First-principles data

SC16 GaAs (Pa-3)
functional: r2SCAN
remark: may be too low, without LO-TO splitting
high-frequency edge of the phonon DOS: 261 cm^-1

monoclinic FeCrNa₆Si₂C₂O₁₄ (Pm), [010]–[100] shear strain: +0.75%
functional: MN12-SX
remark: not the ground state
theoretical VBM–CBM gap: 4.21 eV

cubic BaNa₆I₈ (Fm-3m)
functional: r2SCAN
formation enthalpy: -1.57 eV per atom

tetragonal Mo₃La₂O₁₂ (P-42₁m)
functional: r2SCAN
remark: signs depend on the cell's orientation
second-harmonic generation coefficient d14: 1.92 pm/V

Sc6CrGa2 (P-62m)
functional: r2SCAN
formation enthalpy: -0.31 eV per atom

monoclinic NiNa₃F₆ (P2₁/c)
functional: r2SCAN+U
d ln μ/d ln V of the magnetic moment μ: 0.01
bulk modulus (K): 54.2 GPa

VMnRh6 (P4/mmm)
functional: r2SCAN
average Bader volume per V atom: 8.9 Å3
average Bader volume per Mn atom: 10.0 Å3
average Bader volume per Rh atom: 15.0 Å3

monoclinic Sn₂CrTl₃Te₆ (C2/m)
functional: r2SCAN+rVV10
magnitude of the spin contribution to the chromium magnetic moment in the presence of SOC: 3.12 Bohr magnetons

tetragonal Mn₈N (1 1 0) surface (I4/mmm), top layer Mn, then 2 Mn and, on the other side, top layer Mn₄N, then Mn
functional: r2SCAN
average surface energy of the two slab faces: 1.40 J m⁻²
directionally averaged mean tensile surface stress f: 0.7 N/m

rhombohedral UHg₂CsI₆ (R-3)
functional: HSE06
theoretical Eg^dir: 1.69 eV

CrPd2Ag6 (C2/m)
functional: vdW-DF-C09
remark: doubtful: it includes the strain energy of another functional's geometry
formation enthalpy: 0.07 eV per atom

tetragonal AlLa₂Sb₄ (P-4m2)
functional: r2SCAN+rVV10
formation enthalpy: -0.92 eV per atom

rhombohedral AlMnTa (R-3m)
functional: r2SCAN
DOS at the Fermi level (SOC included): 0.55 per eV per atom
atomisation energy per atom including spin-orbit effects: 5.03 eV per atom

rhombohedral InY₃O₆ (R-3)
functional: r2SCAN
effective mass of electrons: 0.48 mₑ

orthorhombic Au₆TiY (Pmm2)
functional: r2SCAN
shear modulus of elasticity: 39.3 GPa
E-modulus: 107 GPa
Poisson ratio (ν): 0.36
crystal density: 14.9 g cm⁻³
bulk modulus (K): 130 GPa
Ranganathan–Ostoja-Starzewski anisotropy index: 0.50

trigonal SnBiKI₆ (P312)
functional: r2SCAN+rVV10
average Bader volume per K atom: 22.9 Å3
average Bader volume per Bi atom: 24.5 Å3
average Bader volume per Sn atom: 25.1 Å3
average Bader volume per I atom: 54.0 Å3